DFT results

MnO2 (I41/amd)
functional: PBE+D3(BJ)
remark: not the ground state
net moment: 3.0 μB/formula unit

FeCr3S6 (R-3)
functional: PBE
net moment: 2.0 μB/formula unit

CeZn3 (Pnma)
functional: r2SCAN
net moment: 0.00 μB/formula unit

Sc2ZrCd (P4/mmm)
functional: r2SCAN
net moment: 0.00 μB/formula unit

Ta36SnSi17C18 (P-6m2)
functional: PBEsol
net moment: 0.00 μB/formula unit

V5W2Fe (I4/mmm)
functional: r2SCAN
net moment: 0.00 μB/formula unit

Ta2ReSe6 (Cm)
functional: optB88-vdW
net moment: 0.00 μB/formula unit

Li3V(HPO4)(PO4)(OH) (C2/m)
functional: r2SCAN+U
net moment: 2.00 μB/formula unit

NiAuAg2 (R3m)
functional: r2SCAN
remark: another spin order may be lower
net moment: 0.57 μB/formula unit

Ba3Ta2MoO9 (P-3m1)
functional: r2SCAN+U
net moment: 2.00 μB/formula unit

CaCu3Mn3RuO12 (R-3)
functional: r2SCAN+U
net moment: 9.83 μB/formula unit

Rb2HfOF4 (P4/mmm)
functional: r2SCAN
net moment: 0.00 μB/formula unit

VRu4Ge3 (I4/mmm)
functional: r2SCAN
net moment: 0.00 μB/formula unit

FeRh2Pt (I-4m2)
functional: PBEsol+SOC
net moment: 3.49 μB/formula unit

CaMoTeO6 (P-421m)
functional: r2SCAN+rVV10
net moment: 0.00 μB/formula unit

Na4TcO5 (P-1)
functional: r2SCAN
net moment: 0.00 μB/formula unit

NaPtIn2 (Fm-3m)
functional: r2SCAN+rVV10
net moment: 0.00 μB/formula unit

Tl2O (Fd-3m)
functional: r2SCAN
net moment: 0.00 μB/formula unit

Gd4PtZn (F-43m)
functional: PBE+U
remark: another spin order may be lower
net moment: 29.8 μB/formula unit

CaPd2B2C (I4/mmm)
functional: PBEsol
net moment: 0.00 μB/formula unit

CsInI2 (R-3m)
functional: r2SCAN+rVV10
net moment: 0.00 μB/formula unit

chalcopyrite AgInSe2
functional: r2SCAN+rVV10
net moment: 0.00 μB/formula unit

Zr3Ti2Ga3 (P63/mcm)
functional: r2SCAN
remark: the magnetic order is undecided
net moment: 1.79 μB/formula unit

BOF (P3m1)
functional: r2SCAN+D4
net moment: 0.00 μB/formula unit